Formula; Space group; System; Functional; Remark; Result
C16H10N4O4PbS2; P2/c; -; r²SCAN+rVV10; -; "formation energy relative to the convex hull 180 meV/atom; cohesive energy Ec 5.30 eV atom⁻¹; mass per unit volume 2.49 g/cc; formation energy with SOC -0.254 eV atom⁻¹"
YAgTeS; R-3m; -; r²SCAN+rVV10; -; "root-mean-square displacement of Ag along one axis at 0 K 0.051 Å; root-mean-square displacement of Y along one axis at 0 K 0.042 Å; root-mean-square displacement of Te along one axis at 0 K 0.040 Å; root-mean-square displacement of S along one axis at 0 K 0.051 Å"
CoSb2O3Br2; -; sheet; HISS; not the ground state; "calculated maximum gap around the Fermi energy 4.135 eV; calculated HOMO-LUMO gap 4.135 eV; maximum site-projected spin moment 2.651 μ_B"
BaLaSe4Sr2; P2/m; -; r²SCAN+rVV10; -; average volume per atom 30.9 A^3/atom
tetragonal YSi2(101) on top of tetragonal Tb2O2Te(102); -; -; r²SCAN+rVV10; -; "minimum distance across the interface d_min 1.84 Å; interface dipole potential 0.44 eV"
K4Ac3US8; R-3m; -; r²SCAN+rVV10; -; magnitude of ms(U) with SOC 2.48 μ_B
C2H5CdN3O5S; P-1; -; r²SCAN+rVV10; -; "formation energy relative to the convex hull 146 meV/atom; cohesive energy Ec 4.30 eV atom⁻¹; mass per unit volume 2.62 g/cc"
α-MoNa2O4; -; absolute temperature 600 K; r2SCAN; -; "median heat-carrier MFP 4.2 nm; median vg of heat-carrying phonons 2.6 km s⁻¹; median relaxation time of heat-carrying phonons 1.5 ps"